{"formula": "Mg1 N2 Zn2", "sg": "#164", "xc": "sX-LDA", "computed smallest direct gap [eV]": 1.236}
{"formula": "(11-20)-oriented Ag1 Br3 surface", "sg": "#166", "case": "film 12.5 angstroms in thickness", "xc": "DFT-PBEsol", "computed smallest direct gap [eV]": 0.327}
{"formula": "Ag2 Al1 B1 S4", "sg": "#82", "case": "-0.75% (001) biaxial strain", "xc": "DFT (LDA)", "computed smallest direct gap [eV]": 2.042}
{"formula": "Zn3S2Te", "sg": "Imm2", "xc": "DFT-HSE06", "computed smallest direct gap [eV]": 2.205}
{"formula": "Fr1 O4 Rb2 Ta1", "sg": "#121", "case": "under biaxial strain of +2% in the (001) plane, other dimensions fixed", "xc": "MN15-L", "computed smallest direct gap [eV]": 3.096}
{"formula": "H4 S3 Se1 Sr2", "sg": "#8", "case": "under uniaxial strain of -2% in the [001] direction", "xc": "GW (G0W0 from r2SCAN)", "computed smallest direct gap [eV]": 5.627}
{"formula": "iodine monobromide (IBr)", "sg": "#63", "xc": "RS-DDH+SOC", "computed smallest direct gap [eV]": 3.024}
{"formula": "zinc blende indium phosphide", "sg": "#216", "case": "-2.25% (110) biaxial strain", "xc": "CAM-B3LYP", "computed smallest direct gap [eV]": 3.827, "experiment": "unstrained InP (cubic (-43m), F-43m): band gap 1.35 eV"}
{"formula": "Ba2 O6 Ti1 Zr1", "sg": "#225", "xc": "TM", "computed smallest direct gap [eV]": 2.459}
{"formula": "magnesium orthosilicate (Mg₂SiO₄)", "sg": "#70", "case": "(001) slab, film 8.1 angstroms in thickness", "xc": "DFT-HSE06", "computed smallest direct gap [eV]": 4.918, "experiment": "bulk Mg2SiO4 (forsterite, Pnma): band gap 8.4 eV (single crystal)"}
{"formula": "Pb5 S2 Se3", "sg": "#139", "case": "+3% (001) biaxial strain", "xc": "AM05", "computed smallest direct gap [eV]": 0.396}
{"formula": "GeSiO4", "sg": "Cmmm", "case": "-1% biaxial strain in the (001) plane", "xc": "EV93", "computed smallest direct gap [eV]": 3.654}